| Compound | Space group | System | Functional | Remark | Result |
|---|---|---|---|---|---|
| Ti5In | Cmmm | - | DFT-r2SCAN | - | mean Bader charge (In) -1.64 e |
| MoO | Pm-3m | double counting: following, bands: r2scan, kelvin: 600 | r²SCAN+DMFT at 600 K | - | magnetic ions' share of the states at the poorer edge of the gap by DMFT, taken as 0 if there is no gap or a wide band sets it 0.00 % |
| Sc2MgO | P6_3/mmc | spin-orbit: if heavy | r²SCAN with the coupling to phonons | - | Sommerfeld coefficient γ in r2SCAN, with any correction for spin-orbit coupling 7.30 mJ/(mol K²) |
| CuSeO4·H2O | P-1 | - | DFT-r2SCAN | - | rms displacement at 298 K (Cu, a) 0.092 Å; rms displacement at 298 K (Cu, b) 0.104 Å; rms displacement at 298 K (Cu, c) 0.096 Å; rms displacement at 298 K (H, a) 0.175 Å; rms displacement at 298 K (H, b) 0.177 Å; rms displacement at 298 K (H, c) 0.182 Å |
| Th2SnGeTe2 | Pmm2 | - | DFT-r2SCAN | - | net magnetic moment 0.00 μB/atom |
| Mg2In2Te5 | P-3m1 | - | r²SCAN+rVV10 | - | vibrational free energy (50 K) 20 meV/atom; vibrational free energy (100 K) 13 meV/atom; vibrational free energy (200 K) -16 meV/atom; vibrational free energy (298 K) -56 meV/atom; vibrational free energy (600 K) -223 meV/atom; vibrational free energy (1000 K) -504 meV/atom |
| Zr6MnSn2 | P-62m | at 8 gigapascals | PET-OMat-S (machine-learned potential) | - | volume 20.1 Å³/atom |
| ZrMoB3 | Cmcm | - | DFT-r2SCAN | - | reflectance (450 nm) 48 %; reflectance (550 nm) 54 %; reflectance (633 nm) 59 %; reflectance (650 nm) 59 % |
| Rb2NaAl6F21 | C2 | Mg dopant on a Na site (Mg_{Na}) | r²SCAN with HSE06 band edges | further charges may be stable; By its imaginary polar vibration the perfect crystal would distort at 0 K, and these numbers are for the undistorted form | unpaired electrons (charge +1) 0.00; unpaired electrons (charge 0) 1 |
| Rh3PdPt4 | I4/mmm | - | DFT-r2SCAN | - | sizes of spin moments (with spin-orbit coupling, Pd) 0.24 μB; sizes of spin moments (with spin-orbit coupling, Pt) 0.26 μB; net spin moment (with spin-orbit coupling) 3.01 μB per formula unit |
| Co2Pt2Ni3 | R-3m | -3.6% uniaxial strain along [1-100] | DFT-PBEsol | - | lattice constant a 2.544 Å; lattice constant c 43.48 Å; density 13.63 g/cm³; mean distance to the nearest neighbour 2.466 Å; shortest distance from Pt to its first shell of neighbours 2.544 Å; longest distance from Pt to its first shell of neighbours 2.648 Å |
| Ge3Si5 | R3m | - | HSE12s | - | lowest optical phonon at the zone centre (negative if imaginary) 66.24 cm⁻¹ |
| Na2LiNpO4 | P2/m | - | DFT-HSE06 | - | computed least direct gap 3.37 eV |
| C8H8O2Te2 | P-1 | at 6 gigapascals | HSE06+D3(BJ) | - | computed band gap 0.00 eV |
| Zr3RhAl3Si2 | P-62m | - | DFT-r2SCAN | - | resistivity times mean free path along worst axis 47.0 ×10⁻¹⁶ Ω m² |
| Y5Rh2Au2 | Cmce | - | DFT-r2SCAN | - | interband ε2 (0.5 eV) 64; interband ε2 (0.75 eV) 44; interband ε2 (1 eV) 37; interband ε2 (1.25 eV) 30; interband ε2 (1.5 eV) 24; interband ε2 (2 eV) 18 |
| ZrSn3S7Se | P3m1 | - | HSE06+D3(BJ) | - | formation energy -0.91 eV/atom |
| CrSnSeO4 | P1 | - | r²SCAN+U+rVV10 | - | density 5.25 g/cm³; energy above competing phases 218 meV/atom |
| Na14Mn2O9 | P-3 | - | r²SCAN+U | - | magnetisation 0.33 T |
| Ti3WN2 | Imma | - | MACE-MPA-0 (machine-learned potential) | - | lowest optical phonon at the zone centre (negative if imaginary) 36.47 cm⁻¹ |
| CrSbTe | P213 | 121Sb Mössbauer spectrum | DFT-r2SCAN | - | isomer shift against InSb (Sb) -0.57 mm/s; quadrupole coupling (Sb) -20.67 mm/s; field gradient Vzz (Sb) 47.1 ×10²¹ V/m²; field gradient's asymmetry (Sb) 0.00 |
| Cs4Ca3H10 | I4/mmm | - | DFT-r2SCAN | - | electrons per atom (filled shells, Cs 5p) 6.0; band centre from the valence band top (filled shells, Cs 5p) -7.59 eV; electrons per atom (filled shells, H 1s) 1.6; band centre from the valence band top (filled shells, H 1s) -0.78 eV |
| HfNiRuZn | Pmmm | - | DFT-r2SCAN | - | reflectance (450 nm) 51 %; reflectance (550 nm) 57 %; reflectance (633 nm) 60 %; reflectance (650 nm) 59 % |
| Na4LaNp3Se8 | R-3m | - | r²SCAN+rVV10 | - | electrons per atom (filled shells, La 5d) 1.8; electrons per atom (filled shells, La 4f) 0.2; band centre from the valence band top (filled shells, La 4f) -2.17 eV; electrons per atom (filled shells, Np 6d) 1.9; electrons per atom (filled shells, Np 5f) 4.2; band centre from the valence band top (filled shells, Np 5f) -0.68 eV |
| TiPtS2Se2 | Pm | - | GW (G₀W₀@r²SCAN) | - | computed smallest direct gap 0.963 eV |
| Nb2Mn | I4/mmm | - | DFT-r2SCAN | - | states at the Fermi level 0.47 per eV per atom |
| PtVGeSi | P4mm | - | DFT-PBEsol | - | elastic constant C33 271.8 GPa; elastic constant C44 90.37 GPa; Poisson's ratio (Hill average) 0.319; longitudinal speed of sound in a polycrystal 5.137 km/s; transverse speed of sound in a polycrystal 2.649 km/s; elastic Debye temperature 364.2 K |
| Y3CoIn3Sn2 | P-62m | - | DFT-r2SCAN | - | electrons per atom (filled shells, Y 4d) 2.1; band centre from the Fermi level (filled shells, Y 4d) -2.32 eV; electrons per atom (filled shells, Co 3d) 7.9; band centre from the Fermi level (filled shells, Co 3d) -1.92 eV; electrons per atom (filled shells, In 5s) 1.1; band centre from the Fermi level (filled shells, In 5s) -6.22 eV |
| LaMg6Ge2 | P4/mmm | - | DFT-r2SCAN | - | states at the Fermi level 0.28 per eV per atom |
| FeV(P2O7)2 | P1 | - | r²SCAN+U | - | Neel temperature 1.1 K; mean field temperature 4.5 K; Curie Weiss temperature -4.5 K; magnon bandwidth 0.46 meV; fastest magnon speed 0.33 km/s |
| R32 Ni3Se2(10-11) on C2/m CuAl(001) | - | - | r²SCAN+rVV10 | - | work of separation 1.70 J/m²; shortest distance across 2.28 Å; contact potential 0.158 eV |
| Au3GeSb2 | I4/mmm | - | DFT-r2SCAN | - | permittivity at 633 nm (ε1) -29; permittivity at 633 nm (ε2) 22 |